Calculated properties

According to DFT-r2SCAN, ordered Si₀.₅Ge₀.₅ (space group Pmma) (-0.5% isotropic strain within the (001) plane) has an average volume per atom of 21.2 Å³/atom.

At the the Bethe-Salpeter equation (on r²SCAN's bands, from G0W0's gap) level, K₂NaPO₄ (space group I4̄2m) (gap: G0W0) shows a computed optical gap (first bright exciton, based on the G₀W₀ band gap) of 6.97 eV.